Calculated properties

DFT-r2SCAN run on monoclinic PdLa₂Ge (space group P2₁/m) finished: zz component of the Pd electric-field-gradient tensor in its principal axis system = 15.9 ×10²¹ V/m², electric field gradient asymmetry η at the palladium nucleus = 0.11, Pd quadrupolar coupling magnitude = 254 MHz, position of the highest-frequency peak in the palladium NQR spectrum = 75.9 MHz, zz component of the Ge electric-field-gradient tensor in its principal axis system = 3.28 ×10²¹ V/m², electric field gradient asymmetry η at the germanium nucleus = 0.66
r²SCAN + SOC run on tetragonal VTaScO₆ (space group P4₂nm) finished: magnetization due to electron spin = 0.12 T
r²SCAN+rVV10 run on non-crystalline 70SnO₂–16SiO₂–14ZnO (mol%) (remark: a learned potential made the glass) finished: high-frequency dielectric constant ε_∞ = 3.92, static relative permittivity = 12.2
r²SCAN + SOC run on hexagonal Al₃Pd₂FeTi₃ (space group P6̄2m) finished: E_MCA = -0.12 meV per magnetic atom, magnetization due to electron spin = 0.14 T
TM run on (1 1 0)-oriented tetragonal Au₃RhHf₂ surface (space group P4mm), 4.9 Å thick film (remark: doubtful: it includes the strain energy of another functional's geometry) finished: surface energy γ = 1.8 J m⁻²
DFT-r2SCAN run on monoclinic Ga₄Ca₃Ge₂ (space group C2/m) finished: unscreened free-electron (Drude) plasma energy = 3.00 eV, lowest of the three principal unscreened plasma energies = 2.66 eV, lowest plasmon energy ħω_pl = 13.53 eV, solar absorptivity of the opaque material = 55 %, T_lum (film thickness 10 nm) = 21 %, hyperbolic bandwidth = 0.00 eV
r²SCAN+rVV10 run on monoclinic C₈H₁₄Cl₂Cu₂N₄S₂ (space group P2₁/c) finished: number of electrons in occupied 1s states per H atom = 0.6, DOS-weighted average of E − E_VBM over occupied H 1s states = -7.00 eV, number of electrons in occupied 3p states per S atom = 4.4, DOS-weighted average of E − E_VBM over occupied S 3p states = -3.35 eV, number of electrons in occupied 3p states per Cl atom = 5.7, DOS-weighted average of E − E_VBM over occupied Cl 3p states = -2.86 eV
optB86b-vdW+U run on Mn2Cl2BrI (space group Cm), spins parallel finished: magnetization M = 1.7 μB/atom